Cu2InGaTeS3 (P1)
functional: AMSET without the carriers' screening of phonons (r2SCAN's bands fitted to HSE06's, with spin-orbit coupling)
μ_h (AMSET, 600 K): 23 cm² V⁻¹ s⁻¹
AMSET power factor S²σ at optimal hole doping at 600 K: 20.5 μW/(cm K²)
Seebeck coefficient calculated with AMSET at 600 K and a hole concentration of 10¹⁹ cm⁻³: 440 uV/K
p-type zT_max at 600 K for an assumed κ_lat: 0.71
hole mobility μ_h at 600 K along the second-highest-mobility axis (AMSET): 20 cm² V⁻¹ s⁻¹
hole POP scattering rate at 600 K (undoped crystal): 88.2 per ps

ordered SnSe0.5S0.5 (Pmc21, no. 26)
functional: AMSET without the carriers' screening of phonons (r2SCAN's bands fitted to HSE06's, with spin-orbit coupling)
μ_h (AMSET, 600 K): 44 cm² V⁻¹ s⁻¹
Seebeck coefficient calculated with AMSET at 600 K and a hole concentration of 10¹⁹ cm⁻³: 268 uV/K
hole mobility μ_h at 600 K along the second-highest-mobility axis (AMSET): 42 cm² V⁻¹ s⁻¹
hole POP scattering rate at 600 K (undoped crystal): 97.3 per ps
Fröhlich scattering fraction for holes in the impurity-free crystal at 600 K: 92 %
AMSET-predicted p-type electrical conductivity at a carrier density of 10¹⁹ cm⁻³ and T = 600 K: 65 S/cm

MgCN2 (magnesium cyanamide) (R-3m, no. 166)
functional: AMSET without the carriers' screening of phonons (r2SCAN's bands fitted to HSE06's, with spin-orbit coupling)
μ_h (AMSET, 600 K): 2 cm² V⁻¹ s⁻¹
AMSET power factor S²σ at optimal hole doping at 600 K: 4.6 μW/(cm K²)
Seebeck coefficient calculated with AMSET at 600 K and a hole concentration of 10¹⁹ cm⁻³: 498 uV/K
p-type zT_max at 600 K for an assumed κ_lat: 0.22
hole mobility μ_h at 600 K along the second-highest-mobility axis (AMSET): 2 cm² V⁻¹ s⁻¹
hole POP scattering rate at 600 K (undoped crystal): 518.1 per ps

ordered CdSb0.25P0.75 (Pc, no. 7), temperature: 600, bands: hse06, carriers: holes, doping: 19
functional: AMSET without the carriers' screening of phonons (r2SCAN's bands fitted to HSE06's, with spin-orbit coupling)
μ_h (AMSET, 600 K): 36 cm² V⁻¹ s⁻¹
hole mobility μ_h at 600 K along the second-highest-mobility axis (AMSET): 27 cm² V⁻¹ s⁻¹
Fröhlich scattering fraction for holes in the impurity-free crystal at 600 K: 99 %
hole POP scattering rate at 600 K (undoped crystal): 89.2 per ps
hole mobility at p = 10¹⁹ cm⁻³ and 600 K (AMSET): 33 cm² V⁻¹ s⁻¹
AMSET-predicted p-type electrical conductivity at a carrier density of 10¹⁹ cm⁻³ and T = 600 K: 53 S/cm